DFT results

* Mg₂TeO₅ in C2/c: PBEsol cell volume V (32 atoms) 357.4 Å³, volume per atom 11.17 Å³
* Ba₂SnF₆ in Immm: r2SCAN+rVV10 cell volume V 330.4 Å³, number of formula units Z 2
* Cs₂CaO₂ in P3̄m1: PBEsol cell volume V (5 atoms) 115.9 Å³, volume per atom 23.18 Å³
* benitoite-type BaSnSi₃O₉: LDA cell volume V (Z = 2) 379.1 Å³
* NbSi₂C₃ in I4̄m2: LDA cell volume V (12 atoms) 136.2 Å³, volume per atom 11.35 Å³
* monoclinic Ag₃VO₄: revPBE cell volume V (32 atoms) 536.6 Å³
* ordered HfPtSe₂.₅Te₁.₅ in Pm: rev-vdW-DF2 cell volume V (12 atoms) 296.2 Å³, volume per atom 24.69 Å³
* Na₅TaO₅ in C2/c: r2SCAN+rVV10 cell volume V 602.8 Å³, number of atoms in the cell 44
* MnNi₃Ge₂ in P6₃/mmc: r2SCAN cell volume V (Z = 2) 148.6 Å³
* Mo₂Co₃Al in Cmmm: PBEsol cell volume V (Z = 2) 145.9 Å³, volume per atom 12.16 Å³
* TiAg₈ in I4/mmm: HSE06 (remark: doubtful: the cell isn't fully relaxed) cell volume V (18 atoms) 323.3 Å³
* BiSe₂ in P6₃/mmc: PBE+D3(BJ) cell volume V 160.7 Å³, number of formula units Z 2
* SrV₂O₅ in Pmmn: r2SCAN cell volume V 212.6 Å³, number of atoms in the cell 16
* Be3Cd2Zn2Te7 in R3m: optB86b-vdW cell volume V (hexagonal axes) 1165 Å³, number of atoms in the cell 42, volume per atom 27.73 Å³
* LuNbO4 in Cmmm: PBE cell volume V (Z = 2) 157.3 Å³
* K₄ICl₇ in P1: r2SCAN cell volume V 415.5 Å³, number of formula units Z 1
* Y₂ZrIr₃ in P6₃/mmc: PET-OMat-S (machine-learned potential) cell volume V (Z = 2) 235.0 Å³
* zinc-blende MgTe: r2SCAN cell volume V 270.3 Å³, number of atoms in the cell 8
* ZrRhAl5 in P4/mmm: AM05 cell volume V 117.1 Å³, number of atoms in the cell 7
* ThRu₂Pb₂ in I4/mmm: PET-OMat-S (machine-learned potential) cell volume V (10 atoms) 232.5 Å³
* Pt2Si3 in P63/mmc: PET-OMAD-S (machine-learned potential) cell volume V 158.0 Å³, number of formula units Z 2
* HfZr₃Pd₂ in P4mm: r2SCAN-L cell volume V 119.9 Å³, number of formula units Z 1, volume per atom 19.99 Å³
* SrTi3O6 in P4/mmm: r2SCAN+rVV10 cell volume V (Z = 1) 114.3 Å³
* PdNiGe in P4/nmm: r2SCAN cell volume V 80.97 Å³, number of formula units Z 2
* Si₄CSn₃ in Cm: HISS cell volume V (Z = 2) 324.9 Å³
* LiTaRu₂ in Fm3̄m: r2SCAN cell volume V (Z = 4) 224.0 Å³
* BiScO₂ in P6₃/mmc: r2SCAN+rVV10 cell volume V 126.2 Å³, number of atoms in the cell 8
* Ca₃Si₂O₇ in P2₁/c: r2SCAN cell volume V (Z = 4) 642.2 Å³, volume per atom 13.38 Å³
* InGa₂NAs₂ in Cm: r2SCAN cell volume V (12 atoms) 238.4 Å³
* IrMgIn₃ in Pm3̄m: PBEsol cell volume V 135.6 Å³, number of atoms in the cell 5
* Zr2MnRh in Immm: MACE-MPA-0 (machine-learned potential) cell volume V (Z = 8) 551.2 Å³
* LiTi2Se3 in R-3m: r2SCAN cell volume V (hexagonal axes) 341.3 Å³, number of atoms in the cell 18